Computed values

| Crystal | Space group | Case | Method | Remark | Result |
|---|---|---|---|---|---|
| rhombohedral AgBi₂S₃Te | R-3m, #166 | - | r²SCAN+rVV10 | - | DOS at EF 0.36 per eV per atom |
| non-crystalline 61.3Al₂O₃-19.4HfO₂-19.4SiO₂ (mol%) | - | - | r²SCAN+rVV10 | a learned potential made the glass | electronic contribution to the dielectric constant 2.97; εs 9.85 |
| trigonal InNY | P3m1, #156 | SL with (m, n) = (4, 4) | WC | - | near-Fermi-level density of states (DOS, window half-width ≈ 0.4 eV) 0.508 states/eV per atom |
| tetragonal ordered Si₀.₁₂₅Ge₀.₈₇₅ | P-4m2, #115 | at 8 gigapascals | HSE06 | - | calculated direct band gap 0.999 eV |
| BaCuP2O7 | P-1 | - | r²SCAN+U | - | calculated direct band gap 2.60 eV |
| tetragonal NiSbV | P4/nmm, #129 | - | r²SCAN | - | partial DOS of V 3d states at EF per eV and V atom 0.61; partial DOS of Ni 3d states at EF per eV and Ni atom 0.53; partial DOS of Sb 5s states at EF per eV and Sb atom 0.032; partial DOS of Sb 5p states at EF per eV and Sb atom 0.27 |
| C17H17N3O | P21 | - | r²SCAN+rVV10 | - | N 2p orbital occupancy per atom 3.1; N 2p-band center vs. VBM (occupied states) -4.19 eV |
| tetragonal Bi₅InSr₂ | I4/mmm, #139 | - | r²SCAN+rVV10 | - | partial DOS of Sr 4d states at EF per eV and Sr atom 0.31; partial DOS of In 5s states at EF per eV and In atom 0.23; partial DOS of In 5p states at EF per eV and In atom 0.29; partial DOS of Bi 6s states at EF per eV and Bi atom 0.045; partial DOS of Bi 6p states at EF per eV and Bi atom 0.61 |